DFT results

[DFT (r2SCAN)] Zn4AgPd3 (Pmmm, orthorhombic): states at the Fermi level per eV per atom of its element (Pd 4d) = 0.18, states at the Fermi level per eV per atom of its element (Ag 4d) = 0.043, states at the Fermi level per eV per atom of its element (Zn 3d) = 0.007
[DFT (r2SCAN)] Ti11Ni4Ga9 (Cmmm): states at the Fermi level per eV per atom of its element (Ti 3d) = 0.71, states at the Fermi level per eV per atom of its element (Ni 3d) = 0.38, states at the Fermi level per eV per atom of its element (Ga 4s) = 0.013, states at the Fermi level per eV per atom of its element (Ga 4p) = 0.13
[DFT (r2SCAN)] In3ZrSc (P2_1/c, monoclinic): states at the Fermi level per eV per atom of its element (Sc 3d) = 0.78, states at the Fermi level per eV per atom of its element (Zr 4d) = 1.14, states at the Fermi level per eV per atom of its element (In 5s) = 0.032, states at the Fermi level per eV per atom of its element (In 5p) = 0.24
[DFT (r2SCAN)] InPtPdHf (F-43m, cubic): states at the Fermi level per eV per atom of its element (Hf 5d) = 0.79, states at the Fermi level per eV per atom of its element (Pd 4d) = 0.31, states at the Fermi level per eV per atom of its element (Pt 5d) = 0.30, states at the Fermi level per eV per atom of its element (In 5s) = 0.032, states at the Fermi level per eV per atom of its element (In 5p) = 0.37
[DFT (r2SCAN)] Ga12Pt7La2 (P-6, hexagonal): states at the Fermi level per eV per atom of its element (La 5d) = 0.43, states at the Fermi level per eV per atom of its element (La 4f) = 0.055, states at the Fermi level per eV per atom of its element (Pt 5d) = 0.15, states at the Fermi level per eV per atom of its element (Ga 4s) = 0.034, states at the Fermi level per eV per atom of its element (Ga 4p) = 0.17
[r2SCAN+rVV10] Ba2TeBr2F (Ibam): states at the Fermi level per eV per atom of its element (Ba 5d) = 0.048, states at the Fermi level per eV per atom of its element (Te 5s) = 0.014, states at the Fermi level per eV per atom of its element (Te 5p) = 0.89, states at the Fermi level per eV per atom of its element (Br 4p) = 0.004, states at the Fermi level per eV per atom of its element (F 2p) = 0.003
[DFT (r2SCAN)] Co17Y2C (C2/m, monoclinic): states at the Fermi level per eV per atom of its element (Y 4d) = 0.43, states at the Fermi level per eV per atom of its element (Co 3d) = 0.75, states at the Fermi level per eV per atom of its element (C 2p) = 0.33
[DFT (r2SCAN)] CoSrPH (P4/nmm, tetragonal): states at the Fermi level per eV per atom of its element (Sr 4d) = 0.14, states at the Fermi level per eV per atom of its element (Co 3d) = 0.47, states at the Fermi level per eV per atom of its element (P 3p) = 0.25, states at the Fermi level per eV per atom of its element (H 1s) = 0.009